DFT results

- amorphous Ge0.05Te0.1Se0.85: r2SCAN+rVV10 (remark: a learned potential made the glass) phonon entropy at 300 K 5.41 k_B per atom, ZPVE 23.8 meV/atom
- Ti3Co2Ga3 (10-10) (space group P-62m), t_film = 11.4 Å: PBEsol+DMFT Sommerfeld coefficient γ 13.680 mJ/(mol K²)
- NbWMo (space group P3m1): DFT-r2SCAN energy above the ground-state hull 35 meV/atom, E_coh 6.75 eV per atom, total density of states (TDOS) at E_F 0.45 per eV per atom, unrenormalized Sommerfeld coefficient γ_0 3.18 mJ/(mol K²), crystallographic density D_x 12.59 g/cm³, E_form (SOC) -0.064 eV per atom
- Ti7Zn2In3 (space group Fmmm): DFT-r2SCAN energy above the ground-state hull 54 meV/atom, E_coh 3.78 eV per atom, total density of states (TDOS) at E_F 0.54 per eV per atom, unrenormalized Sommerfeld coefficient γ_0 15.4 mJ/(mol K²), crystallographic density D_x 6.29 g/cm³